DFT results

hybrid DFT (HSE06) gives the (010) surface of Ag2Cr2SiS6 (C2/m) (15.4 Å film) (remark: not the ground state) a calculated Eg of 1.66 eV.

Experimentally, unstrained Ta2N (hexagonal, P63/mmc) has a band gap of 0 eV (metallic, no gap). hybrid DFT (HSE06) predicts that Ta₂N (P3̄1m) (-1.2% uniaxial strain parallel to [11̄00]) has a calculated Eg of 0.00 eV.